DFT results

Compound, Space group, System, Functional, Result
Zn₃S₂Se, P2₁, "B dopant on a Zn site (site 2 of 3), 1 in 12", DD-r2SCANH, theoretical gap between filled and empty levels 0.000 eV
HfTiO₄, P1̄, -, r2SCAN, percent change of axes for 1 percent of volume (a) 0.27; percent change of axes for 1 percent of volume (b) 0.31; percent change of axes for 1 percent of volume (c) 0.47
Ca₆Pb₂NF, Fm3̄m, -, r2SCAN + SOC, r2SCAN gap with the coupling 0.09 eV
LiNO₃·3H₂O, Cmcm, -, r2SCAN+rVV10, quadrupole coupling size (N) 0.162 MHz; highest NQR line (N) 0.151 MHz
V5Cr4Au, P4/mmm, -, r2SCAN + SOC, "orbital moments (spins along c, Au) 0.005 μB; orbital moments (spins along a, Au) 0.011 μB"
CeSc₂I₆, C2/m, -, r2SCAN+rVV10, "band centre from the valence band top (filled shells, I 5p) -4.18 eV"
MgPd2PtO6, Cmmm, "Li on Mg's site, in equilibrium with the phases into which the crystal would decompose", r2SCAN with HSE06 band edges, formation energy with Fermi level in mid gap 0.66 eV
CsAuS, Cmcm, conduction electrons, HSE06 + SOC, Seebeck coefficient at 300 K (doping 1e+18 per cm³) -443 μV/K; Seebeck coefficient at 300 K (doping 1e+19 per cm³) -249 μV/K; Seebeck coefficient at 300 K (doping 1e+20 per cm³) -86 μV/K; Seebeck coefficient at 300 K (doping 1e+21 per cm³) -33 μV/K
Fe₂NiB, Pnma, -, r2SCAN, elastic constant (C44) 89.2 GPa; elastic constant (C55) 98.5 GPa; elastic constant (C66) 132 GPa
PtS₂, P3̄m1, on the lattice of NiS2, BEEF-vdW, bulk modulus 94 GPa
Ba₂AgAuAs₂(112̄0) surface, P6̄m2, 6.8 Å film, v2-sregTM, surface electron affinity 3.59 eV
Zr3Sn2Se8, C2/m, -, r2SCAN+rVV10, energy above hull 82 meV/atom; cohesive energy 4.73 eV/atom; density 5.29 g/cm³; formation energy with spin-orbit coupling -1.150 eV/atom